formula, symmetry, case, method, result
Mo5C2, #15, -, DFT (r2SCAN), real part of the relative permittivity at 633 nm 3.1; imaginary part of the dielectric function at 633 nm 29
La3NiSi3, #44, -, DFT (r2SCAN), rigidity modulus 33.9 GPa; Young modulus 87.5 GPa; ν 0.29; ρ 5.63 g cm⁻³; bulk modulus of elasticity 70.1 GPa; Ranganathan–Ostoja-Starzewski anisotropy index 0.40
orthorhombic CaCl2, #58, (210)-oriented surface, DFT (r2SCAN), specific surface energy 0.31 J/m²
MgPd3Al2, #123, -, DFT (r2SCAN), E_f -0.86 eV per atom
Co2O3, #148, -, r2SCAN+U, mean Bader effective charge Q_B of Co 1.51 e; mean Bader effective charge Q_B of O -1.01 e
Ba3Rh4Zn4, I-43m, -, DFT (r2SCAN), compression modulus 72 GPa
Mg3WN4, #31, -, strained cells' stresses (r2SCAN), P-wave modulus (AMSET input) 212 GPa
AlSe, #186, -, r2SCAN+rVV10, elastic stiffness constant C11 100 GPa; elastic stiffness constant C12 27.6 GPa; elastic stiffness constant C13 9.3 GPa; elastic stiffness constant C33 32.8 GPa; elastic stiffness constant C44 8.0 GPa